Calculated properties

Within r2SCAN, Fe5Se4 (I4/m) is found to have a mean atomic volume of 17.0 A^3/atom.